Simulation summary

Ba<sub>3</sub>OS<sub>2</sub> (#164) by r²SCAN+rVV10 => Ba root mean square displacement (1D RMSD) at 0 K 0.041 Å, O root mean square displacement (1D RMSD) at 0 K 0.082 Å, S root mean square displacement (1D RMSD) at 0 K 0.056 Å
NiAs2O4 (P42/mbc) by r²SCAN+U => Ni root mean square displacement (1D RMSD) at 0 K 0.040 Å, As root mean square displacement (1D RMSD) at 0 K 0.039 Å, O root mean square displacement (1D RMSD) at 0 K 0.059 Å
Lu2Mo3O12 (C2/c) by r²SCAN => Lu root mean square displacement (1D RMSD) at 0 K 0.031 Å, Mo root mean square displacement (1D RMSD) at 0 K 0.035 Å, O root mean square displacement (1D RMSD) at 0 K 0.059 Å
CuAl2Cr3S8 (R3m) by r²SCAN => Cu root mean square displacement (1D RMSD) at 0 K 0.047 Å, Al root mean square displacement (1D RMSD) at 0 K 0.050 Å, Cr root mean square displacement (1D RMSD) at 0 K 0.041 Å, S root mean square displacement (1D RMSD) at 0 K 0.047 Å
MoRu3 (P-6m2) by r²SCAN => Mo root mean square displacement (1D RMSD) at 0 K 0.035 Å, Ru root mean square displacement (1D RMSD) at 0 K 0.032 Å
Sr2Ti4O9F2 (C2/m) by r²SCAN => Sr root mean square displacement (1D RMSD) at 0 K 0.044 Å, Ti root mean square displacement (1D RMSD) at 0 K 0.039 Å, O root mean square displacement (1D RMSD) at 0 K 0.059 Å, F root mean square displacement (1D RMSD) at 0 K 0.062 Å
Zr<sub>5</sub>Sn<sub>3</sub>P (#193) by r²SCAN => Zr root mean square displacement (1D RMSD) at 0 K 0.036 Å, Sn root mean square displacement (1D RMSD) at 0 K 0.035 Å, P root mean square displacement (1D RMSD) at 0 K 0.046 Å
Mn<sub>4</sub>RhS<sub>8</sub> (#12) by r²SCAN => Mn root mean square displacement (1D RMSD) at 0 K 0.044 Å, Rh root mean square displacement (1D RMSD) at 0 K 0.036 Å, S root mean square displacement (1D RMSD) at 0 K 0.050 Å
monoclinic calcium pyroniobate by r²SCAN => Ca root mean square displacement (1D RMSD) at 0 K 0.050 Å, Nb root mean square displacement (1D RMSD) at 0 K 0.032 Å, O root mean square displacement (1D RMSD) at 0 K 0.057 Å
SrRu<sub>2</sub>O<sub>6</sub> (#162) by r²SCAN => Sr root mean square displacement (1D RMSD) at 0 K 0.042 Å, Ru root mean square displacement (1D RMSD) at 0 K 0.033 Å, O root mean square displacement (1D RMSD) at 0 K 0.057 Å
BaSrTiO<sub>4</sub> (#107) by r²SCAN => Ba root mean square displacement (1D RMSD) at 0 K 0.034 Å, Sr root mean square displacement (1D RMSD) at 0 K 0.042 Å, Ti root mean square displacement (1D RMSD) at 0 K 0.040 Å, O root mean square displacement (1D RMSD) at 0 K 0.061 Å
Ga<sub>2</sub>Si<sub>2</sub>O<sub>7</sub> (#14) by r²SCAN => Ga root mean square displacement (1D RMSD) at 0 K 0.037 Å, Si root mean square displacement (1D RMSD) at 0 K 0.040 Å, O root mean square displacement (1D RMSD) at 0 K 0.055 Å